At the HSE06 level, Ag5F3 (space group R32) shows a conventional cell volume (hexagonal axes, 24 atoms) of 469.0 Å³.